Computed values

formula & symmetry & method & wavelength of the reflectance dip [nm] & dip reflectance [%] \\
\hline
La-Y-Ga compound La$_5$YGa$_6$ & Cmmm, #65 & r²SCAN & 610 & 60 \\
Y-Sc-Pt-Zn compound YScPtZn & F$\bar{4}$3m, #216 & r²SCAN & 450 & 24 \\
YMgZn & P63/mmc & r²SCAN & 470 & 47 \\
Ba-In-Sn compound Ba$_2$In$_7$Sn & P$\bar{4}$m2, #115 & r²SCAN & 580 & 59 \\
calcium silver antimonide Ca$_2$AgSb$_2$ & C2/m, #12 & r2SCAN+rVV10 & 480 & 40 \\
Mg-Au-Zn compound MgAu$_3$Zn$_2$ & Cmmm, #65 & r²SCAN & 650 & 71 \\
ordered Sc$_3$AsTe$_{0.5}$Se$_{1.5}$ & C2/m, #12 & r²SCAN & 650 & 19 \\
calcium indium tin phosphide Ca$_4$InSnP$_2$ & Amm2, #38 & r2SCAN+rVV10 & 610 & 39 \\
Y-In compound Y$_3$In & Pm$\bar{3}$m, #221 & r²SCAN & 410 & 33 \\
PdY$_4$Te$_2$Se & P2/m, #10 & r2SCAN+rVV10 & 540 & 24 \\
Mg3SnN & Pm-3m & r²SCAN & 630 & 20 \\
Y-Pt-Al compound YPtAl$_5$ & P4/mmm, #123 & r²SCAN & 420 & 48 \\
Mg-Hf-Zr compound MgHf$_2$Zr & P4mm, #99 & r²SCAN & 460 & 54 \\
Sr2Cu6Ge2P3 & I4/mmm & r²SCAN & 720 & 35 \\
Ru2Ir3Zn & P4/mmm & r²SCAN & 570 & 67 \\
Ba-Pt-Ga compound Ba$_4$Pt$_3$Ga & Pmm2, #25 & r²SCAN & 440 & 41 \\
Cs3GaTe4 & Imm2 & r2SCAN+rVV10 & 440 & 15 \\
Y-Sc-Zn compound Y$_3$ScZn$_8$ & R3m, #160 & r²SCAN & 430 & 37 \\
Ta-Ni-Ir compound Ta$_2$Ni$_2$Ir & P4/mbm, #127 & r²SCAN & 520 & 49 \\
Y$_3$Se$_2$S$_2$ & C2/m, #12 & r2SCAN+rVV10 & 730 & 5 \\
potassium ytterbium selenide KYbSe$_2$ & R$\bar{3}$m, #166 & r2SCAN+rVV10 & 700 & 8 \\
La-Ir compound La$_4$Ir$_3$ & C2/m, #12 & r²SCAN & 650 & 43 \\
titanium zinc antimonide TiZnSb & P4/nmm, #129 & r²SCAN & 520 & 44 \\
Y3Cu2Ga4 & C2/m & r²SCAN & 420 & 39 \\